Compound	Symmetry	Case	Theory	Remark	Result
potassium phosphide	P63/mmc	-	r²SCAN	-	min. optical phonon freq. at Γ (imag. as negative) 61.74 cm^-1
Ca6MnO8	Fm-3m	-	r2SCAN+U	-	main component Vzz of the EFG tensor at Ca 3.94 ×10²¹ V/m²; EFG asymmetry parameter η at the Ca site 0.55; absolute value of the nuclear quadrupole coupling constant of calcium 3.89 MHz; frequency of the uppermost Ca NQR line 0.807 MHz; main component Vzz of the EFG tensor at Mn 0.00 ×10²¹ V/m²
ordered In0.5Ga0.5Se0.5S0.5	R3m	-	HSE	-	computed Eg (direct) 1.69 eV
NaH2N	P-421m	-0.5% biaxial strain in the (001) plane	r2SCAN+D3(BJ)	-	min. optical phonon freq. at Γ (imag. as negative) 146.2 cm^-1
ilmenite-type manganese metastannate	-	-	HSE	-	computed Eg (direct) 2.46 eV
CoOF3	C2/m	-	r2SCAN+U+rVV10	-	me* along b 38 m0
Y2Se3	R-3c	-	B3PW91	-	min. optical phonon freq. at Γ (imag. as negative) 64.52 cm^-1
Fr2PdH4	P42/mnm	-	r2SCAN+rVV10	-	main component Vzz of the EFG tensor at Fr 10.4 ×10²¹ V/m²; EFG asymmetry parameter η at the Fr site 0.00
Cs2KInSb2	Ibam	-	r2SCAN+rVV10 shifted to the HSE06 gap	-	static refractive index n(0) 2.73; high-frequency relative permittivity 7.44; refractive index at a wavelength of 589 nm 3.25; static electronic birefringence 0.170; birefringence at 589 nm 0.443; direct absorption onset at α = 1 μm⁻¹ 1.67 eV
SrNi2F8	C2	-	r2SCAN+U	-	minimum Ni–F interatomic distance 1.77 Å; minimum Sr–F interatomic distance 2.49 Å
MnCoSn	Pmmn	-	r²SCAN	-	occupation n_3d per Mn atom 5.7; occupied Mn 3d band centre relative to EF -2.78 eV; occupation n_3d per Co atom 8.0; occupied Co 3d band centre relative to EF -2.01 eV; occupation n_5s per Sn atom 1.5; occupied Sn 5s band centre relative to EF -8.18 eV
bixbyite indium(III) oxide	-	interstitial platinum diffusion, q = +2	RPA+ on r2SCAN's orbitals	r2SCAN's barrier changed by +0.32 eV from the smaller supercell to the larger, so it may not be converged in the cell's size; this method missed its lab check	3D migration barrier 1.38 eV